First-principles data

With HSE06, we obtain for InN3ScY [#129] a unit cell volume of 154.3 Å³, a number of atoms in the cell of 12 and a volume per atom of 12.86 Å³.

With LDA+U, we obtain for strontium orthostannate (Sr2SnO4) [#64] a unit cell volume of 400.0 Å³, a number of formula units Z of 4 and a volume per atom of 14.29 Å³.

With r²SCAN+rVV10, we obtain for Cs2As2Te5 [P-1] a unit cell volume (Z = 1) of 351.4 Å³.

With r2SCAN, we obtain for Cu4IrZn3 [#71] a unit cell volume (16 atoms) of 200.2 Å³ and a volume per atom of 12.51 Å³.

With r²SCAN+rVV10, we obtain for InGa3Se6 [P1] a unit cell volume of 259.2 Å³ and a number of formula units Z of 1.

With r2SCAN, we obtain for Ca3Ga4Ru4 [#217] a unit cell volume of 443.1 Å³ and a number of formula units Z of 2.

With PBEsol, we obtain for ScAlN2 [P3m1] a unit cell volume of 97.90 Å³ and a number of formula units Z of 2.

With r2SCAN, we obtain for hexagonal yttrium oxysulfide [#164] a unit cell volume (Z = 1) of 82.20 Å³ and a volume per atom of 16.44 Å³.

With rVV10, we obtain for STe2Ti [#11] a unit cell volume (8 atoms) of 196.7 Å³.

Calculations on NiPdPt2Si4 [#6] with r2SCAN yield a unit cell volume of 114.0 Å³ and a number of atoms in the cell of 8.

With r²SCAN+rVV10, we obtain for CuSnY [#186] a unit cell volume (Z = 2) of 127.4 Å³.

Calculations on RhNi2Al3 [P4/mmm] with PBEsol yield a unit cell volume (Z = 1) of 73.37 Å³.